Computed values

Compound	Symmetry	Theory	Remark	Result
tetragonal AuLa$_3$	P4/mmm	r2SCAN+D4	-	cell volume V 124.0 Å³; number of formula units Z 1
rock-salt SnSb	-	GGA-PBEsol	-	conventional cell volume 225.7 Å³; number of formula units Z 4; volume per atom 28.21 Å³
Y2SiCrO8	I-4	GGA-PBEsol	-	unit cell volume 268.4 Å³; number of atoms in the cell 24
Ba2CuO3	C2/m	GGA-PBEsol	doubtful: it relaxed to a cell whose proportions differ from the given one's by over 8%	conventional cell volume 198.7 Å³; number of atoms in the cell 12
pyrite-type PdAs$_2$	-	LDA	-	conventional cell volume 209.6 Å³; number of atoms in the cell 12; volume per atom 17.47 Å³
monoclinic KSi$_2$P$_3$	C2/c	BLYP	-	volume of the unit cell 2326 Å³; number of formula units Z 16; volume per atom 24.23 Å³
tetragonal Mn$_4$Ti$_4$H	P4/mmm	r²SCAN	-	unit cell volume (Z = 1) 116.7 Å³
hexagonal AuSrAs	P-6m2	GGA-PBEsol	-	volume of the unit cell 217.0 Å³; number of formula units Z 3
orthorhombic Cu$_2$BaSi	Pmmn	rev-vdW-DF2	-	cell volume (Z = 2) 170.9 Å³
tetragonal AlPt$_2$Li	I4/mmm	r²SCAN	-	volume of the conventional unit cell (Z = 2) 106.6 Å³
tetragonal AlNi$_6$Mn	P4/mmm	MACE-MPA-0 (machine-learned potential)	-	volume of the conventional unit cell 90.84 Å³; number of formula units Z 1; volume per atom 11.36 Å³
tetragonal Pb$_3$O$_4$	P4$_2$/mbc	BLYP	-	unit cell volume 588.6 Å³; number of atoms in the cell 28